First-principles data

Crystal; Symmetry; Theory; Drude plasma frequency [eV]; Root-mean-square Fermi velocity [×10⁵ m/s]; Figure of merit ρ_0λ [×10⁻¹⁶ Ω m²]; ħω_p,min [eV]; Drude plasma energy (maximum over directions) [eV]; ρλ product along the best axis [×10⁻¹⁶ Ω m²]
Fe4NbP2; P4_2/mnm, No. 136; r2SCAN; 2.76; 2.56; 18.7; 2.58; 3.09; 13.6